{"compound": "AgPb2Nb3O10", "space_group": "I41/amd", "method": "DFT (r2SCAN)", "EST (electron) [eV]": 0.22, "depth of the electron polaron state below the conduction band minimum [eV]": 0.67}